1. Mg3In (I4/mmm): r²SCAN EFG tensor eigenvalue Vzz for In 3.51 ×10²¹ V/m², η of the EFG at In 0.00, magnitude of CQ(In) 65.5 MHz, highest nuclear quadrupole resonance frequency of indium 10.9 MHz
2. Cs4Ag6S5 (P31m): r²SCAN+rVV10 EFG tensor eigenvalue Vzz for Ag -22.2 ×10²¹ V/m², η of the EFG at Ag 0.06